Computed values

MnO₆WZn₂ (P2₁/c, No. 14) | r2SCAN+U | largest local spin moment inside an integration sphere 4.12 μB | stabilization energy of the best altermagnetic state over the best competing magnetic state -2.5 meV per magnetic atom
CoHfSc₂ (Pnma, No. 62) | r²SCAN | product of resistivity and electron mean free path along the least favourable axis 33.2 ×10⁻¹⁶ Ω m²
Ca2MgPt2Ge3 (Cm) | r²SCAN | average Bader volume of Ca 13.5 Å3 | average Bader volume of Mg 7.1 Å3 | average Bader volume of Pt 28.0 Å3 | average Bader volume of Ge 21.8 Å3
L10 FeNi | PBEsol | current-weighted MFP at 300 K 48 nm | net majority-spin polarisation of the electric current 75 %
CoPdPt₄ (P4/mmm, No. 123) | r²SCAN (remark: metallic, and in good metals electrons carry most of the heat) | B/G 2.91 | P-wave velocity V_P 4.44 km/s | transverse speed of sound 2.16 km/s | mean sound velocity v_m 2.42 km/s | θ_D 295 K | κ_min 0.82 W/(m K)
ScSb(100) (Fm3̄m)/NaCl(100) (Fm3̄m) | r2SCAN+rVV10 | shortest interfacial contact distance 2.80 angstrom | interfacial dipole energy 0.93 eV
antiperovskite Ca3SnO (Pm-3m), +0.75% biaxial strain in the (111) plane | HSE06 | wavenumber of the lowest-lying optical phonon at the Brillouin zone centre (negative if imaginary) 109.7 cm-1
ScY₃ (P6₃/mmc, No. 194) | r²SCAN | mass density 4.12 g cm⁻³
GaInO₄Zn (R3m, No. 160), substitutional Co on the Ga site | r2SCAN with HSE06 band edges | ZPL energy for electron capture by the +1 charge state 1.83 eV | Franck–Condon relaxation energy on electron trapping by the +1 charge state 1.07 eV | mean energy of the phonons coupled to electron capture by a center of charge +1 50 meV | Huang–Rhys factor (lower bound) for electron capture in the +1 charge state 21.7 | classical activation energy for non-radiative electron capture by a centre of charge +1 0.13 eV | E_em (radiative e⁻ capture, initial charge +1) 0.76 eV
Ba3Mn2WO9 (P-3m1), neutral Mn vacancy, 30-atom cell | PBEsol | total magnetic moment per cell 9 μB | maximum local spin moment 2.636 μB
MnSe₂ (Cmce, No. 64) | r2SCAN+rVV10 | magnetic moment at the Mn site 3.30 μB | magnetic moment at the Se site -0.17 μB [measured: MnSe2 (cubic, Pa-3): ordered moment = 5 μB (for Mn, 4.2 K)]
Mn2Ge3O8 (C2/m) | r2SCAN+U | energy above the ground-state hull 4 meV atom⁻¹ | mass density 5.43 g cm⁻³